AlNi9B8 (Cmcm, no. 63); r²SCAN; energy above hull (E_hull): 21 meV/atom; cohesive energy: 5.55 eV per atom; density of states at the Fermi energy: 0.46 per eV per atom; bare linear specific-heat coefficient γ_b: 19.6 mJ/(mol K²); theoretical density: 7.02 g/cm³
Sn3V12P (Pmmm, no. 47); r²SCAN; energy above hull (E_hull): 61 meV/atom; cohesive energy: 4.56 eV per atom; density of states at the Fermi energy: 0.77 per eV per atom; bare linear specific-heat coefficient γ_b: 29.3 mJ/(mol K²); theoretical density: 7.12 g/cm³; formation energy per atom including spin-orbit coupling: -0.234 eV per atom
RhSn (P63/mmc); PBEsol+DMFT; linear specific heat coefficient γ: 1.806 mJ/(mol K²)
Ag2Cu2Rh3 (I4mm, no. 107); PBEsol+DMFT; linear specific heat coefficient γ: 21.476 mJ/(mol K²)